B2 MnPt in Pm-3m by r2SCAN+rVV10 (remark: not the ground state) -> unit-cell volume 29.83 Å³, number of formula units Z 1, volume per atom 14.91 Å³
NiRh2Sc in P4/mmm, No. 123 by BEEF-vdW -> unit-cell volume (4 atoms) 58.38 Å³
Au6MgPd in I4/mmm, No. 139 by EAM (force field) -> unit-cell volume 272.4 Å³, number of formula units Z 2
CsAg2I3 in Cmcm by r2SCAN+rVV10 -> unit-cell volume 936.2 Å³, number of formula units Z 4, volume per atom 39.01 Å³
AlN6Sc3Y2 in C2/m, No. 12 by PET-MAD-S 1.6 (machine-learned potential) -> unit-cell volume 287.2 Å³, number of formula units Z 2
AuF4Fe in C2/m, No. 12 by PBE+U -> unit-cell volume 218.4 Å³, number of formula units Z 2
KNa2O4Sb in I-42m, No. 121 by HSE06 -> unit-cell volume 266.6 Å³, number of atoms in the cell 16
OTi3 in R-3c, No. 167 by r2SCAN -> unit-cell volume (hexagonal axes, 24 atoms) 326.0 Å³
omega-phase Ti by PET-OMAD-S (machine-learned potential) -> unit-cell volume 49.36 Å³, number of atoms in the cell 3
GeHfMg2O6 in R3, No. 146 by MACE-MPA-0 (machine-learned potential) -> unit-cell volume (hexagonal axes) 324.0 Å³, number of atoms in the cell 30, volume per atom 10.80 Å³
BaSSe3Sr5Te2 in Cm, No. 8 by GAM -> unit-cell volume (24 atoms) 843.5 Å³, volume per atom 35.15 Å³
CdCo2Se4 in Fd-3m, No. 227 by r2SCAN -> unit-cell volume (Z = 8) 1116 Å³, volume per atom 19.93 Å³
FeNi in Pm-3m by PBE -> unit-cell volume (2 atoms) 23.24 Å³, volume per atom 11.62 Å³
NaPt2Se3 in R-3m, No. 166 by PET-OMAD-S+D3(BJ) (machine-learned potential) (remark: doubtful: it relaxed to a cell whose proportions differ from the given one's by over 8%) -> unit-cell volume (hexagonal axes, Z = 6) 746.9 Å³, volume per atom 20.75 Å³
MgPb4Se5 in R3m, No. 160 by B3LYP+SOC -> unit-cell volume (hexagonal axes, 30 atoms) 1144 Å³
TaNb2MoAs4 in Pmm2 by PBEsol -> unit-cell volume 134.3 Å³, number of formula units Z 1
N3NbTaV in P3, No. 143 by PET-OMat-S (machine-learned potential) -> unit-cell volume (12 atoms) 130.5 Å³
CdSSe3Zn3 in Cm, No. 8 by r2SCAN50+SOC -> unit-cell volume 370.0 Å³, number of atoms in the cell 16
Na7Pt4Sb in R3, No. 146 by MACE-MPA-0 (machine-learned potential) -> unit-cell volume (hexagonal axes) 956.0 Å³, number of atoms in the cell 36
L12 Rh3Ti by r2SCAN -> unit-cell volume 55.76 Å³, number of atoms in the cell 4
FeSi-type OsSi by PBEsol -> unit-cell volume (Z = 4) 107.1 Å³
Na2B8O13 in P21/c by PBE+D3 -> unit-cell volume 979.8 Å³, number of atoms in the cell 92
Al4CaPd2Si2Sr in C2, No. 5 by HSE06 -> unit-cell volume 381.6 Å³, number of formula units Z 2
NaBH4 in P42/nmc by r2SCAN0 -> unit-cell volume 106.2 Å³, number of formula units Z 2, volume per atom 8.850 Å³
GeBiSbTe4 in R-3m by LDA -> unit-cell volume (hexagonal axes) 1276 Å³, number of atoms in the cell 42
Br6F3LuY2 in C2/m, No. 12 by rVV10 -> unit-cell volume 672.8 Å³, number of atoms in the cell 24, volume per atom 28.03 Å³
Cd3S2Te in I-4m2 by MACE-MPA-0 (machine-learned potential) -> unit-cell volume 353.0 Å³, number of formula units Z 2, volume per atom 29.42 Å³
Pt2Mo-type MoNi2 by PBEsol -> unit-cell volume 71.29 Å³, number of atoms in the cell 6, volume per atom 11.88 Å³
Ba2LaNbO6 in C2/m, No. 12 by PET-OMat-S (machine-learned potential) -> unit-cell volume 333.2 Å³, number of atoms in the cell 20
GaO4Sc3 in R-3, No. 148 by r2SCAN -> unit-cell volume (hexagonal axes) 2825 Å³, number of formula units Z 27, volume per atom 13.08 Å³
Ag2CrF6Na in P2_1/c, No. 14 by PBE+U -> unit-cell volume 280.0 Å³, number of formula units Z 2
RaBaPt in R3m by r2SCAN -> unit-cell volume (hexagonal axes, Z = 3) 428.8 Å³, volume per atom 47.65 Å³